First-principles data

## Bi3Fe3S8 (bismuth iron sulfide) (R-3m, rhombohedral)
DFT-PBE results
cell volume V (hexagonal axes, Z = 3): 970.7 Å³

## B4ON3F (Pnma, orthorhombic)
r2SCAN+rVV10 results
cell volume V (36 atoms): 333.7 Å³

## intermetallic KPt2Bi2 (P2_1/m, monoclinic)
r2SCAN+rVV10 results
cell volume V (Z = 2): 254.0 Å³

## BeSiSb2 (Amm2)
MS1 results
cell volume V: 790.6 Å³
number of atoms in the cell: 32

## GdBrCl (R3m, rhombohedral)
r2SCAN+rVV10 results
cell volume V (hexagonal axes, 9 atoms): 250.6 Å³

## half-Heusler ScNiBi
MACE-MPA-0 (machine-learned potential) results
cell volume V (Z = 4): 245.6 Å³

## Lu2HfO5 (lutetium hafnium oxide) (C2/c, monoclinic)
SevenNet-0 (machine-learned potential) results
cell volume V: 437.1 Å³
number of formula units Z: 4
volume per atom: 13.66 Å³

## PbCO4 (I4_1md, tetragonal)
MACE-MPA-0 (machine-learned potential) results
cell volume V: 430.4 Å³
number of atoms in the cell: 24

## TaNbRu (I4mm)
DFT-PBEsol results
cell volume V (6 atoms): 97.18 Å³

## InGa3Se5 (indium gallium selenide) (I2_12_12_1, orthorhombic)
r2SCAN+rVV10 results
cell volume V (Z = 4): 922.0 Å³
volume per atom: 25.61 Å³

## K6Ni2Sn5As7 (P3m1)
DFT-r2SCAN results
cell volume V: 574.6 Å³
number of formula units Z: 1
volume per atom: 28.73 Å³

## YSeF (Pnma)
DFT-r2SCAN results
remark: doubtful
cell volume V: 262.9 Å³
number of formula units Z: 4